Calculated properties

AgHg2InSe3S (Cm) was studied in r2SCAN, where its mean distance from S to its 4 nearest neighbours equals 2.549 Å and its mean distance from Se to its 4 nearest neighbours equals 2.658 Å.